Calculated properties

DFT (r2SCAN) run on KCu5S3 (space group Cmcm) finished: unit cell volume (Z = 4) = 648.4 Å³
DFT (r2SCAN) run on BaPd4Si2 (barium palladium silicide) (space group P42/mnm) finished: volume of the unit cell = 249.8 Å³, number of atoms in the cell = 14, volume per atom = 17.84 Å³
r²SCAN+U run on K3Li2VF8 (space group P-3m1) finished: unit cell volume = 201.5 Å³, number of atoms in the cell = 14
DFT (r2SCAN) run on Hg2SnF6 (space group I4/mmm) finished: unit cell volume = 267.1 Å³, number of formula units Z = 2
r²SCAN+rVV10 run on Ag4BaTeSe2 (space group Cmcm) finished: conventional cell volume = 800.6 Å³, number of formula units Z = 4
DFT (PBE) run on Ge7Si (space group P3m1) finished: cell volume V (8 atoms) = 186.6 Å³
DFT (r2SCAN) run on BaPtGe2 (barium platinum germanide) (space group R-3m) finished: unit cell volume (hexagonal axes) = 283.8 Å³, number of formula units Z = 3
r²SCAN+rVV10 run on AlRbGe2O6 (space group C2) finished: conventional cell volume (40 atoms) = 675.2 Å³
DFT (r2SCAN) run on Y2TeS (space group R-3m) finished: unit-cell volume (hexagonal axes) = 300.8 Å³, number of atoms in the cell = 12, volume per atom = 25.06 Å³
hybrid DFT (HSE06) run on B20 RhGe (space group P213) finished: volume of the unit cell = 116.0 Å³, number of formula units Z = 4
SevenNet-l3i5 (machine-learned potential) run on B2NP (space group P3m1) (remark: doubtful: it relaxed to a cell whose proportions differ from the given one's by over 8%) finished: unit cell volume (4 atoms) = 32.25 Å³
r²SCANh run on Cu2Ti3VP6O24 (space group P1) finished: unit cell volume (36 atoms) = 439.9 Å³
DFT (PBEsol) run on La6IrIn2 intermetallic (space group P-62m) finished: unit-cell volume = 267.8 Å³, number of atoms in the cell = 9
r²SCAN0 run on BiInRbCsI6 (space group R3) finished: cell volume V (hexagonal axes) = 1472 Å³, number of atoms in the cell = 30, volume per atom = 49.05 Å³
SevenNet-l3i5 (machine-learned potential) run on Ba3Cr2O8 (barium chromium oxide) (space group R-3m) finished: unit cell volume (hexagonal axes) = 640.5 Å³, number of atoms in the cell = 39
r²SCAN+SOC run on AgAl8 intermetallic (space group I4/mmm) finished: cell volume V = 290.2 Å³, number of formula units Z = 2
DFT (PBE) run on NaBH4 (space group Cc) finished: unit cell volume (24 atoms) = 256.8 Å³
DFT (PBEsol) run on Zn6ZrO8 (space group Fm-3m) finished: cell volume = 642.5 Å³, number of atoms in the cell = 60
MS2 run on Er3Al5O12 (space group Ia-3d) finished: unit cell volume (160 atoms) = 1690 Å³, volume per atom = 10.56 Å³
r²SCAN+rVV10 run on Se2S7 (space group P31) finished: cell volume = 767.3 Å³, number of atoms in the cell = 27
r²SCAN+U run on Cs3Zn2CoF9 (space group R-3m) finished: unit cell volume (hexagonal axes) = 743.9 Å³, number of atoms in the cell = 45
r²SCAN+rVV10 run on Ba2Bi2O5 (barium bismuth oxide) (space group C2/c) finished: unit-cell volume = 708.8 Å³, number of formula units Z = 4, volume per atom = 19.69 Å³
DFT (LDA) run on Se2S (space group C2) finished: unit-cell volume = 131.2 Å³, number of atoms in the cell = 6, volume per atom = 21.87 Å³
HSE06+D3 run on BiTeI (space group P3m1) finished: cell volume (Z = 1) = 106.7 Å³
DFT (r2SCAN) run on Ni2Ge3 (space group C2/c) finished: cell volume (Z = 4) = 305.2 Å³
DFT (PBEsol) run on Al2InAs2Sb (space group Imm2) finished: volume of the unit cell (12 atoms) = 316.2 Å³
MS2 run on LiBa4Ga5Se12 (lithium barium gallium selenide) (space group P-421c) finished: cell volume = 1226 Å³, number of formula units Z = 2, volume per atom = 27.87 Å³
DFT (r2SCAN) run on MgZnSi2O6 (space group Pbca) finished: cell volume = 863.2 Å³, number of formula units Z = 8, volume per atom = 10.79 Å³
PET-OMAD-S (machine-learned potential) run on CsRb3Br4 (cesium rubidium bromide) (space group Pm-3m) finished: unit cell volume = 335.4 Å³, number of atoms in the cell = 8
MACE-MPA-0 (machine-learned potential) run on BaPtCd intermetallic (space group P-6m2) finished: volume of the unit cell = 88.45 Å³, number of atoms in the cell = 3, volume per atom = 29.48 Å³
BEEF-vdW run on WNb2S4Se2 (space group Cm) finished: unit cell volume (Z = 2) = 384.0 Å³, volume per atom = 21.33 Å³
MACE-MPA-0 (machine-learned potential) run on TiMoN2 (space group R-3m) finished: unit cell volume (hexagonal axes, Z = 3) = 118.9 Å³